Calculated properties

When the TaW₂Mo (010) surface in Imm2 (film thickness 9.0 Å) is calculated with optB86b-vdW (remark: doubtful), the DOS within ~0.2 eV of E_F is 0.666 states/eV per atom. When Y₂MgGa₂ in P4/mbm (compare: mixture) is calculated with BEEF-vdW against the same mixture relaxed again, the E(compound) − E(competing-phase mixture) in BEEF-vdW is 8 meV per atom. When Ba₃LaNb₃O₁₂ in R3m is calculated with DFT-r2SCAN, the barium 5p occupation number per atom is 5.9, the occupied Ba 5p band centre relative to the VBM is -10.04 eV, the lanthanum 5d occupation number per atom is 1.1, the occupied La 5d band centre relative to the VBM is -2.58 eV, the lanthanum 4f occupation number per atom is 0.2 and the occupied La 4f band centre relative to the VBM is -1.69 eV. We ran r2SCAN+rVV10 on the PbS₂ (101) surface in P2 (remark: perhaps lowered by a distortion) and found that its surface energy σ is 0.38 J/m². We ran r2SCAN+U on K2Fe2O(AsO4)2 in Pnma and found that its arsenic 4p occupation number per atom is 1.2, its occupied As 4p band centre relative to the VBM is -5.11 eV, its oxygen 2p occupation number per atom is 5.1 and its occupied O 2p band centre relative to the VBM is -2.94 eV. When the (110) surface of YAlC in Cmcm (6.5 Å film) is calculated with DFT-HSE06, the DOS within ~0.2 eV of E_F is 0.172 states/eV per atom. We ran r2SCAN+rVV10 and HSE06 on C₁₆H₁₂CoN₈ in P1̄ and found that its highest polar LO phonon frequency is 3516 1/cm. We ran r2SCAN with HSE06 band edges on Ga on Al's site in Zn3GaAlSe6 in R3 and found that its charge-state transition level (+/0) referenced to the VBM is 0.07 eV and its charge-state transition level (+/0) under the CBM is 2.51 eV. When hole-type charge carriers in Ca₂Ge₃O₈ in C2/m is calculated with HSE06+SOC, the Seebeck coefficient α for a doping density of 1e+18/cm³ at room temperature is 778 μV K⁻¹, the Seebeck coefficient α for a doping density of 1e+19/cm³ at room temperature is 580 μV K⁻¹, the Seebeck coefficient α for a doping density of 1e+20/cm³ at room temperature is 382 μV K⁻¹ and the Seebeck coefficient α for a doping density of 1e+21/cm³ at room temperature is 185 μV K⁻¹. We ran DFT-r2SCAN on Ag₄Zn₂Ga in Cmmm and found that its average QTAIM charge of Ag is -0.15 e, its average QTAIM charge of Zn is 0.27 e and its average QTAIM charge of Ga is 0.08 e. When ZrIrZn in Cmcm is calculated with DFT-r2SCAN, the average QTAIM charge of Zr is 1.73 e, the average QTAIM charge of Ir is -1.84 e and the average QTAIM charge of Zn is 0.11 e. We ran DFT-r2SCAN on ZrVW in Imma (non-spin-polarized) and found that its mean atomic volume is 17.4 A^3/atom.